compound; symmetry; method; calculated G₀W₀ quasiparticle band gap [eV]; observed
NaBiSeS; C2/m; G₀W₀@r2SCAN; 1.29; -
CuAu-ordered In0.5Ga0.5P; -; G₀W₀@r2SCAN; 1.90; In0.5Ga0.5P (alloy, F-43m): band gap 1.9 eV (298 K, direct, random alloy (disordered Ga/In))